Calculated properties

compound, symmetry, theory, bulk modulus [GPa]
Cu2O2Pb, #15, r²SCAN, 58
In4Ir2Y5, #55, r²SCAN, 77
MgNi4Zr, #216, EAM (force field), 144
FeO3Rh, #194, r²SCAN+U, 218
Cd2OSe, #115, MACE-MPA-0 (machine-learned potential), 57
Ir2Si3, #194, PET-OMat-S (machine-learned potential), 187
Al2Cu2Rh, #8, GGA-PBEsol, 161
Ta7Mo, Cmmm, GGA-PBEsol, 216
AuBa4Rh2Zn, #187, r²SCAN+rVV10, 23
Ni9Sc2Sr, #166, r²SCAN, 143
FeLiP, #129, GGA-PBEsol, 83
CaIr4Sb12, #204, r²SCAN, 102